[PET-OMat-S (machine-learned potential)] SrSnSeO6 [P312, no. 149]: unit cell volume = 127.9 Å³, number of formula units Z = 1
[r2SCAN+rVV10] C8H9FN6O [P-1, no. 2]: unit cell volume (50 atoms) = 447.5 Å³
[r2SCAN] MnZnAl2 [I4/mmm]: unit cell volume = 113.0 Å³, number of formula units Z = 2, volume per atom = 14.12 Å³
[vdW-DF2] Heusler Co2FeGe [Fm-3m]: unit cell volume = 204.3 Å³, number of atoms in the cell = 16
[PET-MAD-S 1.6 (machine-learned potential)] Sc3SnC [Pm-3m]: unit cell volume (5 atoms) = 92.41 Å³, volume per atom = 18.48 Å³
[SOGGA] In3GaAs2P2 [Pmm2, no. 25]: unit cell volume = 200.3 Å³, number of atoms in the cell = 8
[rev-vdW-DF2] cobalt trichloride [R-3, no. 148]: unit cell volume (hexagonal axes, Z = 6) = 473.7 Å³
[PBEsol] Zn3Sn3Sb4P2 [Cm, no. 8] (remark: doubtful: it relaxed to a cell whose proportions differ from the given one's by over 8%): unit cell volume (Z = 2) = 664.6 Å³
[r2SCAN+rVV10] rhenium dioxide trifluoride [Cmce, no. 64]: unit cell volume (96 atoms) = 1442 Å³
[PBEsol] AlBNP [Cm, no. 8]: unit cell volume (16 atoms) = 189.2 Å³
[r2SCAN+rVV10] WTiS2Se2 [P3m1, no. 156]: unit cell volume (Z = 1) = 119.8 Å³
[r2SCAN] NbRuSi [P-6m2, no. 187]: unit cell volume (Z = 1) = 44.31 Å³
[PET-OMat-S (machine-learned potential)] AgAuCu3Al5 [Cm, no. 8]: unit cell volume = 309.5 Å³, number of atoms in the cell = 20
[r2SCAN] K2Se2S [Cmc2_1, no. 36]: unit cell volume = 606.6 Å³, number of atoms in the cell = 20
[r2SCAN+SOC] HfMoC2 [P6_3/mmc, no. 194]: unit cell volume = 89.38 Å³, number of atoms in the cell = 8
[PBE] Na2PbGeS4 [C2/m, no. 12]: unit cell volume (16 atoms) = 359.1 Å³
[r2SCAN] RbHfF5 [Cmcm]: unit cell volume (Z = 4) = 523.0 Å³, volume per atom = 18.68 Å³
[r2SCAN] BaMgSi [P4/nmm, no. 129]: unit cell volume (6 atoms) = 170.2 Å³
[rev-vdW-DF2] AlB2-type yttrium diboride: unit cell volume = 35.93 Å³, number of atoms in the cell = 3
[r2SCAN] Mg2CuAl [Amm2, no. 38]: unit cell volume (8 atoms) = 139.6 Å³, volume per atom = 17.46 Å³
[PBEsol] ZrZnAl2 [P4/mmm]: unit cell volume = 65.82 Å³, number of atoms in the cell = 4
[PBE] NbMo [Pm-3m, no. 221]: unit cell volume (Z = 1) = 33.96 Å³
[r2SCAN+SOC] Hf2RuGe2 [P4/mbm, no. 127]: unit cell volume = 169.9 Å³, number of atoms in the cell = 10
[r2SCAN+rVV10] RbLi2TlBr6 [R3]: unit cell volume (hexagonal axes, 30 atoms) = 870.0 Å³